NaMg4AlP4 (space group C2/m) by r2SCAN => unit-cell volume 795.2 Å³, number of formula units Z 4
BeCo (space group Pm-3m, #221) by PBEsol => cell volume V (2 atoms) 17.10 Å³
ZrTaSi (space group Ima2, #46) by vdW-DF2 => volume of the unit cell (Z = 4) 222.3 Å³
GeSi3C4 (space group Cm, #8) by GFN1-xTB (tight binding) => unit cell volume 184.7 Å³, number of atoms in the cell 16, volume per atom 11.55 Å³
Pt5Co4Pd (space group P4/m, #83) by PBEsol => unit cell volume (Z = 1) 135.0 Å³
K4AgCuGeF12 (space group I41md, #109) by r²SCAN+U => unit-cell volume (76 atoms) 1203 Å³
FrIn3Cl8 (space group P-3m1, #164) by r²SCAN+rVV10 => volume of the conventional unit cell 503.5 Å³, number of formula units Z 1
InRhTe2 (space group R-3m, #166) by AM05 => unit cell volume (hexagonal axes) 348.0 Å³, number of formula units Z 3
LuScF6 (space group P-3m1, #164) by PBE => unit-cell volume 104.9 Å³, number of formula units Z 1
RuP4 (space group C2/c) by r2SCAN => volume of the unit cell (40 atoms) 622.4 Å³
Pb2Mn3O8 (space group C2/m, #12) by r²SCAN+rVV10 => cell volume (26 atoms) 333.8 Å³
Pb3HgS4 (space group P4/mmm, #123) by vdW-DF => volume of the unit cell 221.7 Å³, number of formula units Z 1
WMoSe4 (space group P-6m2, #187) by rev-vdW-DF2 => cell volume 123.3 Å³, number of formula units Z 1
Ti5Al (space group Cmmm, #65) by PBEsol => conventional cell volume 196.1 Å³, number of formula units Z 2
V5MnFe4 (space group P4/mmm) by SevenNet-0 (machine-learned potential) => cell volume (Z = 1) 119.2 Å³, volume per atom 11.92 Å³
TaW2 (space group I4/mmm, #139) by r2SCAN => conventional cell volume 98.91 Å³, number of atoms in the cell 6
CoCuAu8 (space group Cmmm, #65) by EAM (force field) (remark: not the ground state) => conventional cell volume (Z = 2) 317.0 Å³
Sn4S2TeSe (space group Pm, #6) by PET-OMAD-S (machine-learned potential) => volume of the conventional unit cell (8 atoms) 209.8 Å³, volume per atom 26.22 Å³
MgHfAu4Zn2 (space group P4/mmm) by GAM => unit cell volume 144.7 Å³, number of formula units Z 1, volume per atom 18.09 Å³
melilite-type Pr2Be2SiO7 by r2SCAN => unit cell volume (Z = 2) 277.0 Å³
GaBAs2 (space group R3m, #160) by SevenNet-0 (machine-learned potential) => cell volume (hexagonal axes, Z = 3) 218.6 Å³
W2Ta2SeSTe6 (space group Pm) by WC => volume of the conventional unit cell 289.5 Å³, number of atoms in the cell 12
ZrPd4Au7 (space group P-1, #2) by r2SCAN => unit cell volume (12 atoms) 202.2 Å³
PtHg4 (space group Im-3m) by PBEsol => cell volume (Z = 2) 243.6 Å³
NbSiC2 (space group R3m) by PBEsol => unit cell volume (hexagonal axes) 145.7 Å³, number of formula units Z 3
Ta2MoWC3 (space group R3m, #160) by PET-OMat-S (machine-learned potential) => unit-cell volume (hexagonal axes, 21 atoms) 249.9 Å³
IrAg (space group Pm-3m) by PET-OMat-S (machine-learned potential) => conventional cell volume (Z = 1) 31.90 Å³
Sr3As2P (space group P-62m) by LDA => conventional cell volume 338.4 Å³, number of formula units Z 2, volume per atom 28.20 Å³
Ge3C (space group P63mc, #186) by r²SCAN+rVV10 => unit cell volume (Z = 2) 135.8 Å³
Cs3MgI5 (space group I4/mcm, #140) by r²SCAN+rVV10 => unit cell volume (Z = 4) 1677 Å³, volume per atom 46.59 Å³
LaTaN2O (space group Fmm2, #42) by SCAN => volume of the unit cell 527.9 Å³, number of atoms in the cell 40, volume per atom 13.20 Å³
RaSr23Zr4O32 (space group Cmmm, #65) by r2SCAN => unit-cell volume 2116 Å³, number of formula units Z 2